[HSE06 + spin-orbit coupling] SrP₃ (C2/m, #12): lowest principal conductivity over scattering time at 300 K without doping = 0.0013 ×10¹⁸ per Ω m s, lowest principal conductivity over scattering time at 600 K without doping = 0.086 ×10¹⁸ per Ω m s, lowest principal conductivity over scattering time at 900 K without doping = 0.46 ×10¹⁸ per Ω m s
[HSE06 + spin-orbit coupling] BPSe₄ (I4̄, #82): σ_a/τ (undoped, 900 K) = 1.8e-05 ×10¹⁸ per Ω m s, intrinsic c-axis conductivity per unit relaxation time (σ_c/τ) at T = 900 K = 2.9e-05 ×10¹⁸ per Ω m s
[r²SCAN + spin-orbit coupling] SrZrSe₃ (Pnma, #62) (remark: The undoped crystal's own electrons and holes change the coefficient by 10 μV/K or more up to 10¹⁸ per cm³ at 600 K and up to 10¹⁹ at 900 K, and the second set's often at heavier doping and lower temperature too. Those values hang on the gap, and on giving electrons and holes the same relaxation time. r2SCAN usually makes a gap too narrow. HSE06 gives these bands a gap of 0.69 eV): intrinsic c-axis conductivity per unit relaxation time (σ_c/τ) at T = 300 K = 0.00037 ×10¹⁸ per Ω m s, intrinsic c-axis conductivity per unit relaxation time (σ_c/τ) at T = 600 K = 0.032 ×10¹⁸ per Ω m s, intrinsic c-axis conductivity per unit relaxation time (σ_c/τ) at T = 900 K = 0.16 ×10¹⁸ per Ω m s
[r²SCAN + spin-orbit coupling] Cu₂ZnIn₂S₅ (Cm, #8) (remark: The undoped crystal's own electrons and holes change the coefficient by 10 μV/K or more up to 10¹⁹ per cm³ at 600 K and up to 10²⁰ at 900 K, and the second set's often at heavier doping and lower temperature too. Those values, of which some even have their sign reversed, hang on the gap, and on giving electrons and holes the same relaxation time. r2SCAN usually makes a gap too narrow. HSE06 gives these bands a gap of 1.17 eV): intrinsic electrical conductivity divided by the relaxation time at 300 K = 0.0048 ×10¹⁸ per Ω m s, intrinsic electrical conductivity divided by the relaxation time at 600 K = 0.22 ×10¹⁸ per Ω m s, intrinsic electrical conductivity divided by the relaxation time at 900 K = 0.91 ×10¹⁸ per Ω m s
[r²SCAN + spin-orbit coupling] ZnO (R3m, #160) (remark: The undoped crystal's own electrons and holes change the coefficient by 10 μV/K or more up to 10¹⁸ per cm³ at 900 K, and the second set's often at heavier doping and lower temperature too. Those values hang on the gap, and on giving electrons and holes the same relaxation time. r2SCAN usually makes a gap too narrow. HSE06 gives these bands a gap of 2.47 eV): σ_a/τ (undoped, 900 K) = 0.0063 ×10¹⁸ per Ω m s, intrinsic c-axis conductivity per unit relaxation time (σ_c/τ) at T = 900 K = 0.0062 ×10¹⁸ per Ω m s
[HSE06 + spin-orbit coupling] YMoB4 (Pbam): intrinsic electrical conductivity divided by the relaxation time at 300 K = 0.00015 ×10¹⁸ per Ω m s, intrinsic electrical conductivity divided by the relaxation time at 600 K = 0.085 ×10¹⁸ per Ω m s, intrinsic electrical conductivity divided by the relaxation time at 900 K = 0.85 ×10¹⁸ per Ω m s
[HSE06 + spin-orbit coupling] SrMg₂Bi₂ (P3̄m1, #164): intrinsic electrical conductivity divided by the relaxation time at 300 K = 5.4e-05 ×10¹⁸ per Ω m s, intrinsic electrical conductivity divided by the relaxation time at 600 K = 0.018 ×10¹⁸ per Ω m s, intrinsic electrical conductivity divided by the relaxation time at 900 K = 0.22 ×10¹⁸ per Ω m s
[r²SCAN + spin-orbit coupling] chalcopyrite BeSnAs₂ (I4̄2d, #122) (remark: The undoped crystal's own electrons and holes change the coefficient by 10 μV/K or more up to 10¹⁸ per cm³ at 900 K, and the second set's often at heavier doping and lower temperature too. Those values hang on the gap, and on giving electrons and holes the same relaxation time. r2SCAN usually makes a gap too narrow. HSE06 gives these bands a gap of 1.22 eV): σ_a/τ (undoped, 600 K) = 0.0011 ×10¹⁸ per Ω m s, σ_a/τ (undoped, 900 K) = 0.041 ×10¹⁸ per Ω m s, intrinsic c-axis conductivity per unit relaxation time (σ_c/τ) at T = 600 K = 0.00051 ×10¹⁸ per Ω m s, intrinsic c-axis conductivity per unit relaxation time (σ_c/τ) at T = 900 K = 0.020 ×10¹⁸ per Ω m s
[r²SCAN + spin-orbit coupling] BaAg₂GeSe₂S₂ (C2, #5) (remark: The undoped crystal's own electrons and holes change the coefficient by 10 μV/K or more up to 10¹⁸ per cm³ at 900 K, and the second set's often at heavier doping and lower temperature too. Those values hang on the gap, and on giving electrons and holes the same relaxation time. r2SCAN usually makes a gap too narrow. HSE06 gives these bands a gap of 1.29 eV): intrinsic electrical conductivity divided by the relaxation time at 600 K = 0.0020 ×10¹⁸ per Ω m s, intrinsic electrical conductivity divided by the relaxation time at 900 K = 0.044 ×10¹⁸ per Ω m s
[HSE06 + spin-orbit coupling] CaMg₅Bi₄ (P3̄m1, #164): intrinsic electrical conductivity divided by the relaxation time at 300 K = 2.8 ×10¹⁸ per Ω m s, intrinsic electrical conductivity divided by the relaxation time at 600 K = 5.9 ×10¹⁸ per Ω m s, intrinsic electrical conductivity divided by the relaxation time at 900 K = 9.7 ×10¹⁸ per Ω m s
[r²SCAN + spin-orbit coupling] ordered ZnSnSb₁.₅As₀.₅ (C2, #5) (remark: The undoped crystal's own electrons and holes change the coefficient by 10 μV/K or more up to 10¹⁸ per cm³ at 300 K, up to 10¹⁹ at 600 K and up to 10²⁰ at 900 K, and the second set's often at heavier doping and lower temperature too. Those values, of which some even have their sign reversed, hang on the gap, and on giving electrons and holes the same relaxation time. r2SCAN usually makes a gap too narrow. HSE06 gives these bands a gap of 0.35 eV): largest principal value of the undoped σ/τ tensor at 300 K = 0.26 ×10¹⁸ per Ω m s, largest principal value of the undoped σ/τ tensor at 600 K = 1.4 ×10¹⁸ per Ω m s, largest principal value of the undoped σ/τ tensor at 900 K = 3.5 ×10¹⁸ per Ω m s, σ/τ (no doping, second principal direction, T = 900 K) = 2.8 ×10¹⁸ per Ω m s
[HSE06 + spin-orbit coupling] Ag₅BiSe₄ (Immm, #71): σ_a/τ (undoped, 300 K) = 0.0042 ×10¹⁸ per Ω m s, σ_a/τ (undoped, 600 K) = 0.57 ×10¹⁸ per Ω m s, σ_a/τ (undoped, 900 K) = 3.4 ×10¹⁸ per Ω m s, ratio of b-axis electrical conductivity to relaxation time at 300 K without doping = 0.0024 ×10¹⁸ per Ω m s, ratio of b-axis electrical conductivity to relaxation time at 600 K without doping = 0.30 ×10¹⁸ per Ω m s, ratio of b-axis electrical conductivity to relaxation time at 900 K without doping = 1.7 ×10¹⁸ per Ω m s
[r²SCAN + spin-orbit coupling] TiFe4Si3 (P4/mmm) (remark: The undoped crystal's own electrons and holes change the coefficient by 10 μV/K or more up to 10¹⁹ per cm³ at 300 K, up to 10²⁰ at 600 K and up to 10²⁰ at 900 K, and the second set's often at heavier doping and lower temperature too. Those values hang on the gap, and on giving electrons and holes the same relaxation time. HSE06 gives these bands a gap of 1.10 eV): intrinsic electrical conductivity divided by the relaxation time at 300 K = 0.36 ×10¹⁸ per Ω m s, intrinsic electrical conductivity divided by the relaxation time at 600 K = 4.4 ×10¹⁸ per Ω m s, intrinsic electrical conductivity divided by the relaxation time at 900 K = 13 ×10¹⁸ per Ω m s
[HSE06 + spin-orbit coupling] SrSn2As2 (R-3m): σ_a/τ (undoped, 300 K) = 0.72 ×10¹⁸ per Ω m s, σ_a/τ (undoped, 600 K) = 3.9 ×10¹⁸ per Ω m s, σ_a/τ (undoped, 900 K) = 9.2 ×10¹⁸ per Ω m s, intrinsic c-axis conductivity per unit relaxation time (σ_c/τ) at T = 300 K = 0.39 ×10¹⁸ per Ω m s, intrinsic c-axis conductivity per unit relaxation time (σ_c/τ) at T = 600 K = 1.9 ×10¹⁸ per Ω m s, intrinsic c-axis conductivity per unit relaxation time (σ_c/τ) at T = 900 K = 4.3 ×10¹⁸ per Ω m s
[r²SCAN + spin-orbit coupling] Ba4BiAsO (I4mm) (remark: The undoped crystal's own electrons and holes change the coefficient by 10 μV/K or more up to 10¹⁸ per cm³ at 600 K and up to 10¹⁹ at 900 K, and the second set's often at heavier doping and lower temperature too. Those values hang on the gap, and on giving electrons and holes the same relaxation time. r2SCAN usually makes a gap too narrow. HSE06 gives these bands a gap of 0.70 eV): σ_a/τ (undoped, 300 K) = 4.3e-05 ×10¹⁸ per Ω m s, σ_a/τ (undoped, 600 K) = 0.021 ×10¹⁸ per Ω m s, σ_a/τ (undoped, 900 K) = 0.21 ×10¹⁸ per Ω m s, intrinsic c-axis conductivity per unit relaxation time (σ_c/τ) at T = 300 K = 6.9e-06 ×10¹⁸ per Ω m s, intrinsic c-axis conductivity per unit relaxation time (σ_c/τ) at T = 600 K = 0.0032 ×10¹⁸ per Ω m s, intrinsic c-axis conductivity per unit relaxation time (σ_c/τ) at T = 900 K = 0.029 ×10¹⁸ per Ω m s
[HSE06 + spin-orbit coupling] ordered Zr₀.₅Ti₀.₅Se₂ (P2/m, #10): intrinsic electrical conductivity divided by the relaxation time at 300 K = 0.018 ×10¹⁸ per Ω m s, intrinsic electrical conductivity divided by the relaxation time at 600 K = 0.57 ×10¹⁸ per Ω m s, intrinsic electrical conductivity divided by the relaxation time at 900 K = 2.5 ×10¹⁸ per Ω m s
[r²SCAN + spin-orbit coupling] BiScSe₃ (P2₁/m, #11) (remark: The undoped crystal's own electrons and holes change the coefficient by 10 μV/K or more up to 10¹⁸ per cm³ at 600 K and up to 10¹⁹ at 900 K, and the second set's often at heavier doping and lower temperature too. Those values hang on the gap, and on giving electrons and holes the same relaxation time. r2SCAN usually makes a gap too narrow. HSE06 gives these bands a gap of 0.84 eV): lowest principal conductivity over scattering time at 300 K without doping = 3.6e-06 ×10¹⁸ per Ω m s, lowest principal conductivity over scattering time at 600 K without doping = 0.0048 ×10¹⁸ per Ω m s, lowest principal conductivity over scattering time at 900 K without doping = 0.068 ×10¹⁸ per Ω m s
[r²SCAN + spin-orbit coupling] NbO2 (C2/m) (remark: The undoped crystal's own electrons and holes change the coefficient by 10 μV/K or more up to 10²¹ per cm³ at 300 K, up to 10²¹ at 600 K and up to 10²¹ at 900 K, and the second set's often at heavier doping and lower temperature too. Those values, of which some even have their sign reversed, hang on the overlap, and on giving electrons and holes the same relaxation time. r2SCAN can close a real gap. HSE06 gives these bands a gap of 0.33 eV): lowest principal conductivity over scattering time at 300 K without doping = 2.1 ×10¹⁸ per Ω m s, lowest principal conductivity over scattering time at 600 K without doping = 3.9 ×10¹⁸ per Ω m s, lowest principal conductivity over scattering time at 900 K without doping = 5.4 ×10¹⁸ per Ω m s
[HSE06 + spin-orbit coupling] ordered Ga₀.₂₅Al₀.₇₅As (P4̄3m, #215): intrinsic electrical conductivity divided by the relaxation time at 900 K = 7.5e-05 ×10¹⁸ per Ω m s
[r²SCAN + spin-orbit coupling] C7H9N2NaO6 (P-1) (remark: The undoped crystal's own electrons and holes change the coefficient by 10 μV/K or more up to 10¹⁸ per cm³ at 900 K, and the second set's often at heavier doping and lower temperature too. Those values hang on the gap, and on giving electrons and holes the same relaxation time. r2SCAN usually makes a gap too narrow. HSE06 gives these bands a gap of 2.17 eV; The holes are so heavy that they may hop rather than move in bands, which the calculation assumes): intrinsic electrical conductivity divided by the relaxation time at 900 K = 0.0015 ×10¹⁸ per Ω m s
[HSE06 + spin-orbit coupling] chalcopyrite CuGaTe₂: σ_a/τ (undoped, 600 K) = 3.6e-05 ×10¹⁸ per Ω m s, σ_a/τ (undoped, 900 K) = 0.0038 ×10¹⁸ per Ω m s, intrinsic c-axis conductivity per unit relaxation time (σ_c/τ) at T = 600 K = 3.2e-05 ×10¹⁸ per Ω m s, intrinsic c-axis conductivity per unit relaxation time (σ_c/τ) at T = 900 K = 0.0033 ×10¹⁸ per Ω m s
[r²SCAN + spin-orbit coupling] SrLa₂Ta₂N₆ (I4/mmm, #139) (remark: The undoped crystal's own electrons and holes change the coefficient by 10 μV/K or more up to 10¹⁹ per cm³ at 600 K and up to 10²⁰ at 900 K, and the second set's often at heavier doping and lower temperature too. Those values, of which some even have their sign reversed, hang on the gap, and on giving electrons and holes the same relaxation time. r2SCAN usually makes a gap too narrow. HSE06 gives these bands a gap of 0.84 eV): intrinsic electrical conductivity divided by the relaxation time at 300 K = 0.0042 ×10¹⁸ per Ω m s, intrinsic electrical conductivity divided by the relaxation time at 600 K = 0.31 ×10¹⁸ per Ω m s, intrinsic electrical conductivity divided by the relaxation time at 900 K = 1.6 ×10¹⁸ per Ω m s
[r²SCAN + spin-orbit coupling] La₃BiO₃ (C2/m, #12) (remark: The undoped crystal's own electrons and holes change the coefficient by 10 μV/K or more up to 10¹⁸ per cm³ at 600 K and up to 10¹⁹ at 900 K, and the second set's often at heavier doping and lower temperature too. Those values hang on the gap, and on giving electrons and holes the same relaxation time. r2SCAN usually makes a gap too narrow. HSE06 gives these bands a gap of 0.89 eV): intrinsic electrical conductivity divided by the relaxation time at 600 K = 0.022 ×10¹⁸ per Ω m s, intrinsic electrical conductivity divided by the relaxation time at 900 K = 0.37 ×10¹⁸ per Ω m s
[HSE06 + spin-orbit coupling] CuScSeS (C2/m, #12): intrinsic electrical conductivity divided by the relaxation time at 900 K = 0.00036 ×10¹⁸ per Ω m s